PBE gives magnesium tin nitride (No. 33) a conventional cell volume (16 atoms) of 229.1 Å³.

r²SCAN gives Ba5 In4 Sr4 (No. 87) a unit cell volume (26 atoms) of 1133 Å³.

PBE gives Al1 Ga2 N4 Sc1 (No. 111) a cell volume of 97.79 Å³, a number of atoms in the cell of 8 and a volume per atom of 12.22 Å³.

PBE predicts that rutile germania (No. 136) has a cell volume V (Z = 2) of 60.05 Å³.

BEEF-vdW predicts that Be1 Hg1 Te4 Zn2 (No. 160) has a conventional cell volume (hexagonal axes, Z = 3) of 723.4 Å³.

PBEsol gives zinc-blende SiGe (F-43m) a cell volume of 170.0 Å³ and a number of formula units Z of 4.

PET-OMat-S (machine-learned potential) predicts that CdMgS2 (Cm) has a unit-cell volume of 393.1 Å³ and a number of atoms in the cell of 16.

r²SCAN predicts that Cu2AuGaS4 (I-42m) has a cell volume (16 atoms) of 305.6 Å³.

r²SCAN predicts that Ca2 N4 Sc3 (No. 166) has a unit cell volume (hexagonal axes) of 396.1 Å³, a number of formula units Z of 3 and a volume per atom of 14.67 Å³.

SevenNet-l3i5 (machine-learned potential) gives Ac1 As2 Li3 (No. 164) a unit cell volume of 123.8 Å³ and a number of atoms in the cell of 6.

PBEsol gives Ca2 Mg1 Pd2 (No. 71) a volume of the conventional unit cell of 220.5 Å³, a number of atoms in the cell of 10 and a volume per atom of 22.05 Å³.

PET-MAD-S 1.6 (machine-learned potential) predicts that In2 Se2 Sn1 Te2 (No. 44) has a unit cell volume (14 atoms) of 413.8 Å³.

PBE gives O8 Ru1 Ti1 W2 (No. 10) a unit-cell volume (Z = 1) of 133.3 Å³ and a volume per atom of 11.11 Å³.

PBEsol predicts that HfTaNbC3 (I4mm) has a unit-cell volume (Z = 2) of 136.2 Å³.

r²SCAN gives V2CrB5 (Cmcm) a unit cell volume (32 atoms) of 253.8 Å³.

r2SCAN+rVV10 gives GeRuTeO7 (C2) a unit cell volume of 412.8 Å³ and a number of atoms in the cell of 40.

r²SCAN gives CaLa2ZrO6 (Ibca) a unit cell volume of 1284 Å³ and a number of formula units Z of 8.

PBEsol gives Al6 Ge1 Sc3 Zn2 (No. 47) a unit cell volume (Z = 1) of 198.5 Å³ and a volume per atom of 16.54 Å³.

N12 predicts that MgGeAs2 (I-42d) has a conventional cell volume of 387.5 Å³ and a number of atoms in the cell of 16.

HSE06 predicts that sodium aurate (No. 12) has a conventional cell volume (Z = 2) of 109.0 Å³.

PET-OMat-S (machine-learned potential) predicts that Cd4 Mg1 Se4 Te1 (No. 44) has a conventional cell volume of 612.5 Å³ and a number of formula units Z of 2.

PBEsol predicts that C1 N3 Zr4 (No. 12) has a volume of the unit cell (16 atoms) of 192.9 Å³.

PBEsol gives N1 Na1 S3 (No. 167) a cell volume V (hexagonal axes) of 546.8 Å³, a number of formula units Z of 6 and a volume per atom of 18.23 Å³.

r²SCAN predicts that Ga1 Hf1 N1 (No. 156) has a cell volume V (Z = 26) of 1075 Å³.